Calculated properties

With MACE-MPA-0 (machine-learned potential), we obtain for hexagonal platinum monoxide in P63mc a relative energy vs. the P42/m polymorph of 375.3 meV per atom.